BLYP predicts that LiO3 (space group Imm2) has a unit cell volume (8 atoms) of 82.43 Å³ and a volume per atom of 10.30 Å³.
GGA-PBE predicts that intermetallic PdGa2 (space group I4/mcm, No. 140) has a cell volume V (Z = 4) of 202.8 Å³.
r2SCAN meta-GGA gives the calcium ruthenium oxide CaRuO4 (space group P-1, No. 2) a conventional cell volume (Z = 2) of 153.2 Å³ and a volume per atom of 12.77 Å³.
GGA-PBEsol gives intermetallic CoCu2 (space group I4/mmm, No. 139) a unit-cell volume (Z = 2) of 66.68 Å³ and a volume per atom of 11.11 Å³.
PET-MAD-S 1.6 (machine-learned potential) predicts that LiIn3 (space group Pm-3m) has a unit-cell volume of 91.26 Å³ and a number of atoms in the cell of 4.
r2SCAN meta-GGA gives the rubidium potassium iodide Rb2KI3 (space group P-3m1, No. 164) a cell volume of 291.9 Å³ and a number of atoms in the cell of 6.
r2SCAN meta-GGA predicts that intermetallic Ti8Cu3Zn (space group P4/mmm, No. 123) has a volume of the conventional unit cell of 185.0 Å³ and a number of atoms in the cell of 12.
DFT-LDA gives MgZrO3 (space group P4mm) (remark: doubtful: it relaxed to a cell whose proportions differ from the given one's by over 8%) a unit cell volume of 67.47 Å³ and a number of atoms in the cell of 5.
optB86b-vdW predicts that Si(SO4)2 (space group P-3) has a unit cell volume of 126.3 Å³ and a number of formula units Z of 1.
r2SCAN+rVV10 predicts that HfTaMoSe6 (space group P-1) has a unit cell volume (Z = 2) of 413.5 Å³ and a volume per atom of 22.97 Å³.
SevenNet-l3i5 (machine-learned potential) gives the calcium iridium oxide Ca2IrO4 (space group I4/mmm, No. 139) a volume of the unit cell of 183.4 Å³ and a number of formula units Z of 2.
r2SCAN meta-GGA gives RbKMg2Sb2 (space group P4mm) a cell volume V of 199.0 Å³ and a number of atoms in the cell of 6.
PET-OMat-S (machine-learned potential) gives the sodium chromium sulfide NaCrS2 (space group P-3m1, No. 164) a unit cell volume (4 atoms) of 72.98 Å³.
BEEF-vdW gives TmPt3 (space group Pm-3m) a unit cell volume of 69.76 Å³, a number of formula units Z of 1 and a volume per atom of 17.44 Å³.
r2SCAN+rVV10 gives Re2PI3 (space group P21, No. 4) a unit cell volume of 1178 Å³, a number of formula units Z of 6 and a volume per atom of 32.71 Å³.
GGA-PBE predicts that ZrNbCSi (space group R3m, No. 160) has a cell volume V (hexagonal axes) of 181.4 Å³, a number of atoms in the cell of 12 and a volume per atom of 15.12 Å³.